Simulation summary

crystal  space group  theory  result
Ga3 S2 Se1  C2/m, #12  HSE06+D3  unit-cell volume 523.4 Å³; number of formula units Z 4
In1 P1 Rb1  C2/m, #12  r²SCAN+rVV10+SOC  unit-cell volume (12 atoms) 340.7 Å³
F5 P1 Zn4  P31m, #157  r²SCAN+rVV10  unit-cell volume (Z = 1) 191.3 Å³
Cd1 Cu2 S3 Se1 Sn1  Cm, #8  HSE  unit-cell volume (Z = 2) 356.9 Å³